First-principles data

| Crystal | Symmetry | Method | Average linear CTE at 300 K (r2SCAN) [10⁻⁶/K] | r²SCAN mean coefficient of linear thermal expansion (CLTE) between 300 and 1000 K [10⁻⁶/K] | r2SCAN Grüneisen parameter γ at 300 K | Isochoric temperature derivative of pressure at 300 K from r2SCAN [MPa/K] |
|---|---|---|---|---|---|---|
| rock salt ScSb | Fm-3m, cubic | r²SCAN, quasi-harmonic to first order | 10.8 | 11.3 | 1.45 | 2.25 |